DFT results

formula	symmetry	theory	formation energy [eV/atom]
tetragonal HfNi2Si2	I4/mmm	r²SCAN	-0.8